DFT results

1. monoclinic RhRu2 (No. 12): r2SCAN C46 18.7 GPa
2. trigonal Na2PtO6H6 (No. 147): r2SCAN+rVV10 C11 73.5 GPa, C12 25.3 GPa, C13 23.1 GPa, C33 60.3 GPa, C44 24.1 GPa, C14 0.7 GPa
3. orthorhombic Pd7Se4 (No. 18): r2SCAN C11 137 GPa, C12 87.5 GPa, C13 122 GPa, C22 144 GPa, C23 127 GPa, C33 192 GPa
4. Ba3SrMg2Si4O14 (Cm): r2SCAN C44 42.9 GPa, C55 45.2 GPa, C66 41.9 GPa, C15 -0.3 GPa, C25 -1.2 GPa, C35 -1.9 GPa
5. tetragonal Al2InSr5 (No. 140): r2SCAN C11 34.8 GPa, C12 22.2 GPa, C13 17.3 GPa, C33 35.6 GPa, C44 17.4 GPa, C66 21.1 GPa
6. monoclinic C5H5NO3SZn (No. 14): r2SCAN+rVV10 C46 -1.2 GPa
7. monoclinic Cr7Se8 (No. 12): r2SCAN C44 30.2 GPa, C55 28.9 GPa, C66 30.9 GPa, C15 -0.8 GPa, C25 -3.3 GPa, C35 1.9 GPa
8. monoclinic Pd2Ca3Ba2 (No. 12): r2SCAN C44 14.0 GPa, C55 9.2 GPa, C66 15.7 GPa, C15 2.3 GPa, C25 -0.4 GPa, C35 5.3 GPa
9. monoclinic InAu4Ag (No. 12): r2SCAN C46 -7.6 GPa
10. monoclinic C3H5N9O3 (No. 4): r2SCAN+rVV10 C46 -2.1 GPa
11. orthorhombic NaV3P3O12 (No. 46): r2SCAN+U C11 209 GPa, C12 34.6 GPa, C13 53.9 GPa, C22 246 GPa, C23 66.7 GPa, C33 171 GPa
12. monoclinic RhScCa2O6 (No. 14): r2SCAN C11 250 GPa, C12 138 GPa, C13 105 GPa, C22 273 GPa, C23 102 GPa, C33 295 GPa
13. orthorhombic TaCu3Se2S2 (No. 35): r2SCAN C11 80.9 GPa, C12 31.5 GPa, C13 16.4 GPa, C22 70.0 GPa, C23 15.8 GPa, C33 88.3 GPa
14. monoclinic C14H9CuNO5 (No. 4): r2SCAN+rVV10 C11 26.9 GPa, C12 17.9 GPa, C13 19.6 GPa, C22 18.4 GPa, C23 18.3 GPa, C33 53.6 GPa
15. orthorhombic Ba4Te3Se (No. 65): r2SCAN+rVV10 C44 12.8 GPa, C55 36.2 GPa, C66 12.7 GPa
16. AgUCl6 (C2/m): r2SCAN+rVV10 C46 -1.1 GPa
17. Mg3SbN (Pm-3m): r2SCAN C11 158 GPa, C12 50.1 GPa, C44 80.0 GPa
18. triclinic ZnP4O11 (No. 2): r2SCAN C24 4.1 GPa, C25 3.3 GPa, C26 -2.6 GPa, C34 7.5 GPa, C35 6.7 GPa, C36 0.0 GPa
19. monoclinic GaNaGe2O6 (No. 15): r2SCAN C11 198 GPa, C12 62.0 GPa, C13 61.9 GPa, C22 173 GPa, C23 67.0 GPa, C33 206 GPa
20. triclinic C12H14Cu3I3N4S (No. 2): r2SCAN+rVV10 C24 6.2 GPa, C25 -2.0 GPa, C26 -4.5 GPa, C34 3.4 GPa, C35 1.2 GPa, C36 -3.0 GPa
21. tetragonal AuK5O2Se (No. 123): r2SCAN+rVV10 C11 54.4 GPa, C12 8.3 GPa, C13 15.7 GPa, C33 77.4 GPa, C44 8.2 GPa, C66 9.5 GPa
22. monoclinic FeCoSe4 (No. 10): r2SCAN+rVV10 C44 37.1 GPa, C55 13.1 GPa, C66 14.7 GPa, C15 -2.8 GPa, C25 -7.5 GPa, C35 8.5 GPa
23. Na6OsO6 (R-3): r2SCAN C11 117 GPa, C12 29.8 GPa, C13 34.8 GPa, C33 50.3 GPa, C44 46.5 GPa, C14 9.2 GPa
24. triclinic CaMn(HAsO4)2·2H2O (No. 2): r2SCAN+U+rVV10 C24 1.4 GPa, C25 -3.6 GPa, C26 -12.0 GPa, C34 -1.6 GPa, C35 4.9 GPa, C36 -5.1 GPa